PbPaCl6 (space group C2/m) was studied in r2SCAN+rVV10 shifted to the HSE06 gap, where its photon energy hν at the 1 per micron onset of direct absorption equals 4.53 eV, its theoretical absorption onset relative to the band gap equals 1.45 eV, its photon energy hν at the 10 per micron onset of direct absorption equals 6.40 eV, its coefficient of direct absorption for 589 nm light equals 0.00 per μm and its ideal solar conversion efficiency of a 0.5 micron thick PV cell without phonon-assisted absorption equals 0.6 %.

Within r2SCAN+rVV10 with HSE06 band edges, the orthorhombic Sb$_{2}$S$_{3}$(100)/rhombohedral LaAlO$_{3}$(10$\bar{1}$4) interface is found to have a valence-band offset (Sb$_{2}$S$_{3}$ minus LaAlO$_{3}$) of 1.85 eV and a conduction-band offset (Sb$_{2}$S$_{3}$ minus LaAlO$_{3}$) of -1.61 eV.

Within r2SCAN+rVV10 shifted to the HSE06 gap, K$_{3}$TaSe$_{2}$S$_{2}$ (space group Fmm2) is found to have a photon energy hν at the 1 per micron onset of direct absorption of 3.17 eV, a theoretical absorption onset relative to the band gap of 0.03 eV, a photon energy hν at the 10 per micron onset of direct absorption of 3.51 eV, a coefficient of direct absorption for 589 nm light of 0.00 per μm and an ideal solar conversion efficiency of a 0.5 micron thick PV cell without phonon-assisted absorption of 2.9 %.

Within r2SCAN+rVV10, Rb$_{5}$TaS$_{4}$F$_{2}$ (space group Amm2) is found to have a formation energy of -1.91 eV per atom.

ordered Ta$_{0.5}$Nb$_{0.5}$Co$_{3}$Al$_{2}$ (space group I4/mmm) (-2.25% biaxial (001) strain at constant perpendicular cell length) was studied in MACE-MPA-0 (machine-learned potential) (remark: without LO-TO splitting), where its ω$_{max}$(Γ) equals 413 cm-1.

Within r2SCAN+rVV10, HfRu$_{2}$Se$_{6}$ (space group P3m1) is found to have a volume of 21.8 Å^3/atom.

Ti$_{3}$V$_{3}$Ga$_{2}$ (space group R32) was studied in r2SCAN, where its shear modulus G equals 70.5 GPa, its Young's modulus (Y) equals 178 GPa, its transverse contraction ratio equals 0.26, its crystallographic density D$_{x}$ equals 5.97 g/cm^3, its bulk modulus under hydrostatic loading equals 124 GPa and its A$_{U}$ equals 0.09.

CdAl$_{4}$As$_{4}$S (space group R3m) was studied in r2SCAN, where its bulk elastic modulus equals 73 GPa.